- CoSc2IO8 (space group Cmmm): DFT-r2SCAN mean electron effective mass 19.00 electron masses
- ZnCoO(PO4) (space group P-1): r2SCAN+U mean electron effective mass 11.00 electron masses